Computed values

[DFT-r2SCAN] triclinic K₉Eu₃Si₁₂O₃₂F₂ [P1̄, No. 2]: cell volume = 890.3 Å³, number of atoms in the cell = 58
[DFT-PBEsol] tetragonal Sr₂ZrTiO₆ [I4/m, No. 87]: cell volume = 253.8 Å³, number of atoms in the cell = 20
[DFT-PBEsol] monoclinic WNi₃Pd [Cm, No. 8]: cell volume = 121.5 Å³, number of formula units Z = 2
[DFT-HSE06] orthorhombic Pb₂MgSSe₂ [Imm2, No. 44]: cell volume (Z = 2) = 306.2 Å³
[DFT-PBE] monoclinic Cd₄SbB₃O₁₀ [Cm, No. 8]: cell volume (36 atoms) = 458.2 Å³
[DFT-PBEsol] orthorhombic Ca₂Mg₂HfScGe₄ [Amm2, No. 38]: cell volume (20 atoms) = 411.2 Å³
[DFT-PBEsol] tetragonal Mn₂SiSe₄ [I4̄2m, No. 121]: cell volume (Z = 2) = 333.2 Å³
[MACE-MPA-0 (machine-learned potential)] SrHgO2 [Pnma]: cell volume (16 atoms) = 263.3 Å³
[HISS] D0c Pt₃Al: cell volume = 231.7 Å³, number of atoms in the cell = 16
[DFT-PBE] rhombohedral Ca₂SiCO₆ [R32, No. 155]: cell volume (hexagonal axes) = 407.4 Å³, number of formula units Z = 3, volume per atom = 13.58 Å³
[r2SCAN+rVV10] mackinawite (FeS): cell volume = 73.48 Å³, number of atoms in the cell = 4
[DFT-PBEsol] TlI-type AgCl [Cmcm]: cell volume (8 atoms) = 154.2 Å³
[PET-OMat-S (machine-learned potential)] monoclinic Cs₂Rb₂Ag₂PAs [Pm, No. 6]: cell volume = 286.1 Å³, number of formula units Z = 1
[DFT-PBEsol] monoclinic CsRb₂NbSe₃Te [Cm, No. 8]: cell volume = 608.6 Å³, number of formula units Z = 2, volume per atom = 38.04 Å³
[DFT-PBEsol] cubic Rh₄Al₃Zn [Im3̄m, No. 229]: cell volume (16 atoms) = 209.7 Å³
[MACE-MPA-0 (machine-learned potential)] orthorhombic Sc₂GeO₅ [Cmc2₁, No. 36]: cell volume = 395.3 Å³, number of atoms in the cell = 32